## WTaSiN (Pmm2)
SevenNet-0 (machine-learned potential) results
remark: doubtful: it relaxed to a cell whose proportions differ from the given one's by over 8%
unit cell volume: 54.83 Å³
number of formula units Z: 1

## Hg4Te3Se (P-43m)
PET-OMAD-S (machine-learned potential) results
unit cell volume: 265.4 Å³
number of atoms in the cell: 8

## Sb2SeTe2 (R3m)
PBE+D3(BJ) results
unit cell volume (hexagonal axes, Z = 3): 443.0 Å³

## TaMoCo6 (P-6m2)
DFT (PBE) results
cell volume V: 93.70 Å³
number of atoms in the cell: 8

## Sn4PbGe3Se2Te6 (Pm)
DFT (PBEsol) results
cell volume V: 455.0 Å³
number of formula units Z: 1

## YLuTaNbO8 (P2)
DFT (PBEsol) results
volume of the unit cell (12 atoms): 142.7 Å³

## Ca2MnTiO6 (P21/c)
r2SCAN meta-GGA results
cell volume (Z = 2): 213.8 Å³

## Cd2AuGaSe4 (I-42m)
PET-MAD-S 1.6 (machine-learned potential) results
volume of the unit cell (16 atoms): 425.2 Å³

## MnP2O6 (C2)
DFT (PBE) results
unit cell volume (Z = 4): 820.4 Å³

## Cs3RbI4 (Pm-3m)
DFT-LDA results
unit cell volume: 403.3 Å³
number of formula units Z: 1

## GaAl3As4 (Cc)
DFT (PBEsol) results
unit cell volume: 731.9 Å³
number of atoms in the cell: 32

## YCu2Ge2 (I4/mmm)
DFT-LDA results
unit cell volume (Z = 2): 158.7 Å³